When potassium replacing barium in monoclinic BaO9TeW2 (P2_1, no. 4) is calculated with HSE06, the transition level above valence band (+1/-1) is 0.95 eV and the transition level below conduction band (+1/-1) is 3.66 eV.
We ran r2SCAN on the (100) facet of monoclinic CuGaTe3Zn (Cm, no. 8) (remark: may be polar) and found that its surface energy is 0.4 J/m2.